MACE-MPA-0 (machine-learned potential) gives Sr2RuBiO6 (Fm-3m) a volume of the unit cell (40 atoms) of 607.1 Å³.

DFT (PBEsol) gives Pt₁₂CoNi₂ (I4/m, No. 87) a cell volume V (30 atoms) of 426.7 Å³.